DFT results

When Na₃VSeS₃ [No. 4] is calculated with r²SCAN+rVV10, the density is 2.77 g/cm³, the energy relative to competing phases is 18 meV/atom and the atomization energy per atom is 3.72 eV/atom. We ran HSEsol on GaAlSiO5 [Pc] and found that its computed bandgap energy is 5.5 eV. We ran PBE on CrO(OH) [No. 160] and found that its density is 4.01 g/cm³, its energy relative to competing phases is 7 meV/atom and its atomization energy per atom is 4.78 eV/atom. In experiments on CrO(OH) (bracewellite, Pnma), the density is 4.47 g/cm³ (single crystal). When Bi4Cd2O7I2 [P21] (start: HSE06) is calculated with G₀W₀@HSE06 (with r²SCAN's spin-orbit coupling added), the spin-orbit-corrected minimum direct gap from HSE06-based G₀W₀ is 3.28 eV and the smallest vertical gap relative to the band gap Eg, both from HSE06-based G₀W₀ with spin-orbit effects included is 0.00 eV.